Task: estimate the HSE06 result for the (110) surface of Mg4La2PtAg in Amm2 (3.9 Å film).
Answer: vacuum work function 2.87 eV

Q: What does r²SCAN give for the rhombohedral Ti₃Ru₄Si (101̄1) surface in R3̄m?
A: The vacuum work function is 4.08 eV.

Q: What does r²SCAN give for the (010) surface of Ca2FeRhO6 in P-1 (ending in CaO (out of CaO2) over O, Fe, O, CaO2 and Rh)?
A: The vacuum work function is 4.46 eV.

Q: What does mTASK give for a (10-10) film of MgIr2Sn2 (about 12 Å thick (on the ordered crystal's own axes), with Pt for the outermost Ir)?
A: The vacuum work function is 4.27 eV.

Task: estimate the RPBE result for the tetragonal Pt₂Cd (116) surface in I4₁/amd.
Answer: vacuum work function 4.71 eV

Q: What does r2SCAN+SOC give for the monoclinic WP₄ (001) surface in C2/c (8.1 Å film)?
A: The vacuum work function is 5.04 eV.

Q: What does r²SCAN give for the orthorhombic NbRh (101) surface in Pmma (Rh termination above Nb)?
A: The vacuum work function is 4.48 eV.

Task: estimate the HSE06 result for the rhombohedral YNiAl₄Ge₂ (112̄0) surface in R3̄m (6.1 Å film).
Answer: vacuum work function 4.28 eV

Task: estimate the r²SCAN result for the (013) surface of Fe2CuGe2 in Pmma.
Answer: vacuum work function 4.57 eV

Task: estimate the r2SCAN+rVV10 result for the tetragonal Ti₂TaCo₃ (101) surface in P4/mmm (5.5 Å film).
Answer: vacuum work function 3.90 eV

Task: estimate the HSE06 result for the rhombohedral La₆Al₇ (101̄1) surface in R3̄m (14.9 Å film).
Answer: vacuum work function 2.85 eV

Task: estimate the r²SCAN result for the NiAs-type RhBi (0001) surface (Bi termination above Rh).
Answer: vacuum work function 4.31 eV